First-principles data

r2SCAN run on Na2C2O4 in Fddd finished: net magnetic moment μ = 0.00 μ_B/atom